PBEsol run on MnB2 (Pmmn) finished: unit cell volume = 45.60 Å³, number of formula units Z = 2
r²SCAN run on Ga2Si2O7 (C2/c) finished: unit cell volume (44 atoms) = 485.3 Å³
r²SCAN run on Ga5FeY17GdO36 (Cm) finished: volume of the unit cell (Z = 2) = 1596 Å³
rVV10 run on HfZrS3Te (P3m1) finished: unit cell volume = 150.6 Å³, number of formula units Z = 1, volume per atom = 25.09 Å³
rev-vdW-DF2 run on ordered Mo0.5W0.5S1.5Se0.5 (R3m) finished: cell volume V (hexagonal axes) = 333.1 Å³, number of atoms in the cell = 18
HSE06 run on Y2PoO2 (C2/c) finished: cell volume V (Z = 4) = 399.0 Å³
SevenNet-0 (machine-learned potential) run on RhNaF6 (R-3) finished: conventional cell volume (hexagonal axes) = 329.0 Å³, number of formula units Z = 3
MACE-MPA-0 (machine-learned potential) run on Sn2Co (I4/mcm) finished: volume of the unit cell (Z = 4) = 222.8 Å³, volume per atom = 18.57 Å³
r²SCAN run on ThY8C2N4F6 (Cm) finished: volume of the unit cell (Z = 2) = 621.6 Å³
PBEsol run on In4RbI5 (I4/m) finished: cell volume V (Z = 2) = 824.0 Å³
r²SCAN run on TaSr2Na3O6 (C2/m) finished: conventional cell volume (24 atoms) = 342.5 Å³
PBEsol run on Zn2PBr (P-6m2) finished: unit cell volume (Z = 1) = 86.17 Å³, volume per atom = 21.54 Å³
r²SCAN run on Sn2IrSr (P21/m) finished: cell volume V = 207.2 Å³, number of atoms in the cell = 8
r²SCAN run on Pt3RuSr2Ge4 (P-4m2) finished: unit cell volume (Z = 1) = 192.9 Å³, volume per atom = 19.29 Å³
PBE run on NaLi2As (Fm-3m) finished: unit-cell volume (16 atoms) = 268.1 Å³, volume per atom = 16.75 Å³
PBEsol run on YRbS2 (R-3m) finished: volume of the unit cell (hexagonal axes) = 317.1 Å³, number of atoms in the cell = 12
r2SCAN0 run on rock-salt CsF (Fm-3m) finished: cell volume V (Z = 4) = 214.3 Å³
r2SCAN+rVV10 run on Ag6I5Cl (P3m1) finished: cell volume V = 366.5 Å³, number of atoms in the cell = 12
r²SCAN run on Nb4TaC5 (I4/m) finished: volume of the unit cell = 224.4 Å³, number of formula units Z = 2
r2SCAN+D4+SOC run on AgCu2PSe4 (I-42m) finished: volume of the conventional unit cell = 343.2 Å³, number of formula units Z = 2
HISS run on IrLa (P63/mmc) finished: cell volume V (4 atoms) = 99.99 Å³, volume per atom = 25.00 Å³
LDA run on SnCu4SiS6 (Cm) finished: volume of the unit cell = 427.2 Å³, number of formula units Z = 2
r2SCAN+rVV10 run on LiSbSe2 (Cm) finished: unit cell volume = 190.6 Å³, number of formula units Z = 2, volume per atom = 23.82 Å³
r²SCAN run on Mo2GeSi3 (Amm2) finished: unit-cell volume = 165.3 Å³, number of formula units Z = 2, volume per atom = 13.77 Å³